DFT results

- ClPPd2Sb2 (P21, #4): DFT-PBEsol unit cell volume 239.8 Å³, number of atoms in the cell 12, volume per atom 19.99 Å³
- Pd2AuHg (Fm-3m): DFT (LDA) unit cell volume (16 atoms) 256.4 Å³
- Au2In (Fd-3m, #227): optB88-vdW unit cell volume 511.4 Å³, number of atoms in the cell 24
- BiGa2CrO6 (C2/c): r2SCAN+U unit cell volume 498.0 Å³, number of formula units Z 4
- Yb3O4Br (Cmcm): r2SCAN+rVV10 unit cell volume 475.5 Å³, number of formula units Z 4
- AuCuGaInTe4 (I-4, #82): HSE06+D3 unit cell volume 460.2 Å³, number of formula units Z 2
- Rh3V (R-3m, #166): DFT-PBEsol unit cell volume (hexagonal axes, Z = 3) 158.9 Å³
- YCu (Pm-3m): BLYP unit cell volume (2 atoms) 43.86 Å³
- C2FeMnSr (I-4m2, #119): DFT-r2SCAN unit cell volume (10 atoms) 135.2 Å³
- CaGa6Sc2 (Immm, #71): DFT-r2SCAN unit cell volume 365.0 Å³, number of formula units Z 2
- Ge2Pt2Y (P4/nmm, #129): rev-vdW-DF2 (remark: doubtful: it relaxed to a cell whose proportions differ from the given one's by over 8%) unit cell volume (10 atoms) 187.2 Å³
- Ge4LiMn6Zn2 (Amm2, #38): DFT-r2SCAN unit cell volume 394.4 Å³, number of formula units Z 2